Pt2Fe3 in I4/mmm, No. 139, (105) surface
functional: r²SCAN
remark: on (105), with the saddle 0.31 eV below the gas
ΔE‡_diss from H2S(g) (r²SCAN): 0.00 eV